Computed values

Bi4SeS2 in R-3m by r2SCAN+rVV10 → photon-energy span of the hyperbolic band 0.00 eV, C* 8, lightness L* 73, CIE a* -1, CIELAB yellow-blue coordinate b* -8, solar absorptance of a flat surface 53 %